Computed values

Na2SiP2 (space group Ibam) by r2SCAN0 => computed band gap 2.4 eV